Calculated properties

formula  symmetry  functional  result
BaHfAu₂Ga₂  P6̄m2, No. 187  r2SCAN meta-GGA  electrons per atom (filled shells, Ga 4s) 1.3; band centre from the Fermi level (filled shells, Ga 4s) -6.82 eV; electrons per atom (filled shells, Ga 4p) 2.8; band centre from the Fermi level (filled shells, Ga 4p) -2.95 eV
MgBeTe₂  P4̄m2, No. 115  HSE06 hybrid DFT  electronic permittivity 5.91; refractive index 2.43; birefringence 0.005; reflectance below the gap 0.174; electronic polarisability 16.4 Å³ per formula unit